HISS gives monoclinic Y₅O₇ [C2/m] a cell volume of 323.7 Å³, a number of atoms in the cell of 24 and a volume per atom of 13.49 Å³. r²SCAN+rVV10 predicts that HfSeS [P3m1] has a unit cell volume of 71.34 Å³, a number of atoms in the cell of 3 and a volume per atom of 23.78 Å³. r²SCAN+rVV10 predicts that antifluorite beryllium carbide has a conventional cell volume (Z = 4) of 80.52 Å³. r2SCAN gives orthorhombic La₃Mg₄Sn₄ [Immm] a volume of the unit cell of 610.1 Å³ and a number of atoms in the cell of 22. HSE06 gives rhombohedral Li₂Ta₂TeO₉ [R3c] a unit cell volume (hexagonal axes, Z = 6) of 868.6 Å³. r2SCAN gives rhombohedral Pb₂SnZnTe₄ [R3̄m] a cell volume (hexagonal axes, 24 atoms) of 748.8 Å³. r2SCAN predicts that tetragonal RbAgF₃ [I4/mcm] has a cell volume (Z = 4) of 330.2 Å³. HSE06 gives cubic Ti₄NiPt₃Ge₄ [P4̄3m] a cell volume V of 200.7 Å³ and a number of formula units Z of 1. r2SCAN gives Th2SnO5 [P4/nmm] a conventional cell volume (Z = 4) of 499.5 Å³. r2SCAN predicts that hexagonal BaSrCrRuO₆ [P6₃mc] has a conventional cell volume (20 atoms) of 256.4 Å³. PBE+D3(BJ) gives trigonal ZrSn₃Se₈ [P3̄m1] a cell volume V of 302.6 Å³ and a number of formula units Z of 1. EAM (force field) gives monoclinic MgPb [C2/m] a unit-cell volume (Z = 4) of 206.9 Å³. PBE predicts that orthorhombic BaPbTi₂O₆ [Pmm2] has a unit-cell volume (Z = 1) of 140.3 Å³. r2SCAN gives orthorhombic Ba₅Au₄ [Cmce] a volume of the unit cell (Z = 4) of 1294 Å³ and a volume per atom of 35.95 Å³. r2SCAN gives cubic Ti₃In [Pm3̄n] a conventional cell volume of 143.8 Å³ and a number of formula units Z of 2. HISS gives rhombohedral BaAgZn₂ [R3m] a unit cell volume (hexagonal axes) of 319.0 Å³ and a number of atoms in the cell of 12. WC predicts that tetragonal Mg₂LaSi₂ [P4/mmm] has a volume of the unit cell (Z = 1) of 107.1 Å³ and a volume per atom of 21.41 Å³. PBEsol gives orthorhombic CaB₂Se₄ [Cccm] a unit cell volume (28 atoms) of 570.2 Å³. r2SCAN predicts that tetragonal Cd₂PbSiBi₄ [I4̄2m] has a unit cell volume of 586.7 Å³, a number of atoms in the cell of 16 and a volume per atom of 36.67 Å³. LDA gives rhombohedral Sc₄Ir₂Au [R3̄m] a volume of the conventional unit cell (hexagonal axes) of 382.1 Å³ and a number of atoms in the cell of 21. rev-vdW-DF2 predicts that tetragonal Sn₂MgSe₃ [P4/nmm] has a unit-cell volume of 336.2 Å³ and a number of formula units Z of 2. r2SCAN predicts that hexagonal Ta₃B₈ [P6/mmm] has a cell volume V of 105.4 Å³ and a number of atoms in the cell of 11. SevenNet-0 (machine-learned potential) predicts that eta-AuSn₄ [Ccce] has a conventional cell volume of 529.8 Å³, a number of atoms in the cell of 20 and a volume per atom of 26.49 Å³. rSCAN gives ZrSnSe2S2 [P-4] a unit cell volume of 376.5 Å³, a number of atoms in the cell of 12 and a volume per atom of 31.37 Å³.